[r2SCAN+rVV10] Pb(111) bonded to anti-CdI2-structured Nb2C(01−11): interfacial work of separation = 1.85 J/m2, adhesion energy Wad (capped at twice the metal's surface energy) = 0.93 J/m2, equilibrium contact angle = 0 degrees, interface spacing = 2.41 Å
[r²SCAN] Y3IrAl3GeSi [P-6, No. 174]: Im ε_inter at ħω = 0.5 eV = 16, Im ε_inter at ħω = 0.75 eV = 5.6, Im ε_inter at ħω = 1 eV = 7.2, Im ε_inter at ħω = 1.25 eV = 14, Im ε_inter at ħω = 1.5 eV = 18, Im ε_inter at ħω = 2 eV = 19